Simulation summary

MACE-MPA-0 (machine-learned potential) gives SrCu2O2 (I41/amd) a unit cell volume (Z = 4) of 301.5 Å³ and a volume per atom of 15.08 Å³. r2SCAN+rVV10 predicts that IrLa₅S₄ (I4/mmm, #139) has a unit cell volume of 510.8 Å³ and a number of formula units Z of 2. DFT-r2SCAN predicts that Ta₄BeN₅ (R3m, #160) has a unit cell volume (hexagonal axes, 30 atoms) of 307.2 Å³ and a volume per atom of 10.24 Å³. DFT-r2SCAN predicts that Na₂Al₂O₇B₂ (P-31c, #163) has a unit cell volume of 306.8 Å³, a number of atoms in the cell of 26 and a volume per atom of 11.80 Å³. PET-OMAD-S+D3(BJ) (machine-learned potential) predicts that zincblende indium(III) antimonide (F-43m, #216) has a unit cell volume of 266.7 Å³, a number of atoms in the cell of 8 and a volume per atom of 33.34 Å³. r2SCAN+rVV10 gives AlPtTiLi (F-43m, #216) a unit cell volume (16 atoms) of 226.4 Å³. EAM (force field) gives NiPt₃Co₂ (P-3m1, #164) a unit cell volume (12 atoms) of 154.6 Å³ and a volume per atom of 12.88 Å³. rev-vdW-DF2 predicts that Pb2SnS3 (Pmmn) has a unit cell volume (12 atoms) of 321.0 Å³.